DFT results

Formula  Space group  System  Functional  Remark  Result
rutile SnO2  P42/mnm  vacancy of O next to a vacancy of Sn  DFT-HSE06  the host may rearrange around v_O–v_Sn(+1); v_O–v_Sn can rearrange into a lower defect  net spin magnetic moment m_s at defect charge +1 1 μ_B
hexagonal samarium phosphate  -  -  DFT-r2SCAN  -  refractive index for light polarized perpendicular to the c axis 1.634; refractive index for light polarized along the c axis 1.731
La2Pd3CuSi4  P-4m2  -  DFT-r2SCAN  -  modulus of rigidity 57.4 GPa; elastic modulus (E) 149 GPa; lateral contraction ratio ν 0.30; crystal density 7.09 g/cm^3; bulk modulus B 125 GPa; elastic anisotropy index Aᵁ 0.43
interface of β-(AlxGa1−x)2O3 (x = 0.125) with β-Al0.75In0.5Ga0.75O3 on β-Ga2O3(001)  -  -  a dielectric-dependent hybrid + spin-orbit coupling  -  conduction band offset E_c(second layer) − E_c(first layer) -0.125 eV; computed E_g(first layer) 5.23 eV; computed E_g(second layer) 4.99 eV